First-principles data

[HSE06] triclinic NiO₈P₂SrZn(010) slab (space group P1̄, triclinic), top layer Zn, then O, O, O, P and O, from the bulk band edges: surface ionization potential (IP) = 7.97 eV
[r²SCAN+rVV10] tetragonal In₂SSe₂(101) slab (space group I4₁md, tetragonal), top layer a half layer of In, then S, from the bulk band edges: surface ionization potential (IP) = 6.30 eV
[HSE06] MnAl2Se3S (space group P1), (001) surface, ending in half a plane of Al over SeS, from the bulk band edges: surface ionization potential (IP) = 7.83 eV
[optPBE-vdW] monoclinic HgS₃Te₂Zn₄(010) slab (space group Cm, monoclinic), 4.1 Å slab: surface ionization potential (IP) = 5.81 eV
[HSE06] KOH·4H2O (space group P21/c), (11-1) surface, ending in O over KH3, from the bulk band edges: surface ionization potential (IP) = 7.41 eV
[r²SCAN+U] monoclinic HMnO₇P₂(001) slab (space group P2₁/c, monoclinic), top layer Mn, then HO₄, from the bulk band edges: surface ionization potential (IP) = 8.22 eV
[HSE06] monoclinic AsPSr₂Zn(100) slab (space group P2₁/m, monoclinic), 14.1 Å slab: surface ionization potential (IP) = 3.36 eV
[HSE06] monoclinic F₆MgNb(021) slab (space group C2/m, monoclinic), top layer a half layer of F, then a half layer of Mg, F, a half layer of F and Nb, from the bulk band edges: surface ionization potential (IP) = 6.63 eV
[HSE06] Ba5Hf4S13 (space group I4/mmm), (001) surface, ending in S over Ba, from the bulk band edges: surface ionization potential (IP) = 4.60 eV
[HSE06] Na2AgAs (space group Cmcm), (001) surface, ending in half a plane of Na2As over Ag, from the bulk band edges: surface ionization potential (IP) = 3.73 eV
[r2SCAN] Rb2Hf2O5 (space group C2/m), (001) surface: surface ionization potential (IP) = 4.66 eV
[HSE06] GdB3O6 (space group C2/c), (10-1) surface, ending in 2 O over B, from the bulk band edges: surface ionization potential (IP) = 7.90 eV
[HSE06] trigonal BaBi₂Mg₂(0001) slab (space group P3̄m1, trigonal), top layer Mg, then Bi, from the bulk band edges: surface ionization potential (IP) = 4.04 eV
[r2SCAN] tetragonal BrNTh(001) slab (space group P4/nmm, tetragonal): surface ionization potential (IP) = 6.17 eV
[r2SCAN] PtS₄Se₂Sn₂, freestanding sheet (remark: doubtful): ionization potential (IP) = 6.30 eV
[r2SCAN] CdHg4S2Se3 (space group I-4m2), (100) surface, 8.5 Å film: surface ionization potential (IP) = 5.62 eV
[HSE06] monoclinic O₆RhSbSr₂(001) slab (space group P2₁/c, monoclinic), top layer Sr₂O₂, then 2 O, from the bulk band edges: surface ionization potential (IP) = 3.78 eV
[HSE06] Bi2TeO6 (space group Cmce), (131) surface, ending in 2 O over 3 O, from the bulk band edges: surface ionization potential (IP) = 7.47 eV
[PBEsol] trigonal BaLi₂Sb₂Sr(112̄0) slab (space group P3̄m1, trigonal), 7.2 Å slab: surface ionization potential (IP) = 3.54 eV
[r2SCAN] chalcopyrite-type GeP₂Zn(110) slab, top layer GeP2Zn, then GeP2Zn, from the bulk band edges: surface ionization potential (IP) = 5.42 eV
[r²SCAN+rVV10] monoclinic Gd₂MoO₆(421̄) slab: surface ionization potential (IP) = 6.33 eV
[r2SCAN] monoclinic AgGaSSe(110) slab (space group Cc, monoclinic), top layer S, then Ga, from the bulk band edges: surface ionization potential (IP) = 6.03 eV
[HSE06] monoclinic Ca₂LuO₆Ru(010) slab (space group P2₁/c, monoclinic), top layer O, then O and Ca, from the bulk band edges: surface ionization potential (IP) = 6.76 eV
[r2SCAN] orthorhombic BaMnO₂Se(131) slab (space group Cmcm, orthorhombic), top layer MnO, then O, from the bulk band edges: surface ionization potential (IP) = 4.87 eV